1. RhRu₄Zr₅ (space group P4/mmm): r2SCAN interband contribution to ε2 at 3 eV 18, interband contribution to ε2 at 5 eV 13
2. Mg₃CaSr₃ (space group Cmmm): r2SCAN interband contribution to ε2 at 0.5 eV 71, interband contribution to ε2 at 0.75 eV 30, interband contribution to ε2 at 1 eV 19, interband contribution to ε2 at 1.25 eV 11, interband contribution to ε2 at 1.5 eV 8.9, interband contribution to ε2 at 2 eV 5.8
3. InAu₈Ag₂ (space group C2/m): r2SCAN interband contribution to ε2 at 3 eV 7.1, interband contribution to ε2 at 5 eV 4.3
4. Ba2InN (space group Cmcm): r2SCAN+rVV10 interband contribution to ε2 at 3 eV 7.7, interband contribution to ε2 at 5 eV 2.9
5. BiCaBa (space group P4/nmm): r2SCAN+rVV10 interband contribution to ε2 at 3 eV 12, interband contribution to ε2 at 5 eV 5.9
6. Rh₂Sc₇S₂ (space group Imm2): r2SCAN interband contribution to ε2 at 0.5 eV 58, interband contribution to ε2 at 0.75 eV 45, interband contribution to ε2 at 1 eV 35, interband contribution to ε2 at 1.25 eV 28, interband contribution to ε2 at 1.5 eV 20, interband contribution to ε2 at 2 eV 12
7. Al₄PdSr (space group Pmma): r2SCAN interband contribution to ε2 at 3 eV 19, interband contribution to ε2 at 5 eV 4.8
8. CuNiBa₂N (space group P4/mmm): r2SCAN interband contribution to ε2 at 0.5 eV 29, interband contribution to ε2 at 0.75 eV 20, interband contribution to ε2 at 1 eV 19, interband contribution to ε2 at 1.25 eV 13, interband contribution to ε2 at 1.5 eV 7.8, interband contribution to ε2 at 2 eV 8.9